Computed values

DFT (r2SCAN) predicts that V<sub>2</sub>PdN [P6<sub>3</sub>/mmc] has a net moment per formula unit of 0.00 μB.
DFT (PBE) predicts that Y<sub>2</sub>CuMn<sub>3</sub>Ge<sub>4</sub> [Pmm2] has a net moment per formula unit of 0.00 μB.
revTPSS predicts that FeCoPt [I4mm] has a net moment per formula unit of 4.96 μB.
DFT (r2SCAN) predicts that NaSrNbVO<sub>6</sub> [Fdd2] has a net moment per formula unit of 0.00 μB.
OFR2 gives Fe<sub>7</sub>C<sub>3</sub> [Pnma] a net moment per formula unit of 12.61 μB.
hybrid DFT (HSE06) gives Ba<sub>8</sub>La<sub>15</sub>CrO<sub>32</sub> [R-3m] (remark: the magnetic order is undecided) a net moment per formula unit of 3.00 μB.
r²SCAN+U predicts that PbCr<sub>2</sub>O<sub>4</sub> [P2/c] has a net moment per formula unit of 0.00 μB.
r²SCAN+rVV10 gives YZr<sub>2</sub>Te<sub>3</sub> [Imm2] (remark: the magnetic order is undecided) a net moment per formula unit of 0.04 μB.
DFT (PBEsol) gives Pd<sub>3</sub>Fe [C2/m] (remark: another spin order may be lower) a net moment per formula unit of 4.01 μB.
r²SCAN+rVV10 predicts that CsKSn<sub>2</sub> [C2/c] has a net moment per formula unit of 0.00 μB.
DFT (r2SCAN) predicts that LaCo<sub>3</sub> [Pnma] has a net moment per formula unit of 4.4 μB.
DFT (r2SCAN) predicts that CaBi<sub>3</sub> [Pmma] has a net moment per formula unit of 0.00 μB.
HSEsol predicts that wolframite-type nickel molybdate (remark: not the ground state) has a net moment per formula unit of 2.00 μB.
DFT (PBEsol) gives MnFe<sub>3</sub> [P4/mmm] (remark: other calculations of this phase find no net moment) a net moment per formula unit of 7.25 μB.
DFT (PBEsol) predicts that Nb<sub>3</sub>Co<sub>2</sub>Ga<sub>3</sub> [P-62m] (remark: another spin order may be lower) has a net moment per formula unit of 1.61 μB.
hybrid DFT (HSE06) predicts that VRh [Pm-3m] has a net moment per formula unit of 2.07 μB.
DFT (PBEsol) gives Heusler Fe<sub>2</sub>TiSi a net moment per formula unit of 0.00 μB.
WC gives NbOsCo<sub>3</sub>Cu<sub>3</sub> [P-4m2] (remark: another spin order may be lower) a net moment per formula unit of 2.87 μB.
r²SCAN+rVV10 predicts that Cs<sub>2</sub>NaCu<sub>2</sub>Cl<sub>6</sub> [C2/m] has a net moment per formula unit of 1.00 μB.
DFT (r2SCAN) predicts that NiBe<sub>5</sub> [F-43m] has a net moment per formula unit of 0.00 μB.
DFT (r2SCAN) gives BaGeN<sub>2</sub> [Cmce] a net moment per formula unit of 0.00 μB.
DFT (r2SCAN) gives lutetium scandate [R3c] a net moment per formula unit of 0.00 μB.
r²SCAN+U gives Mo<sub>2</sub>HF<sub>7</sub> [I4<sub>1</sub>md] a net moment per formula unit of 0.00 μB.
DFT (r2SCAN) gives AgPd2O4 [C2/m] a net moment per formula unit of 0.00 μB.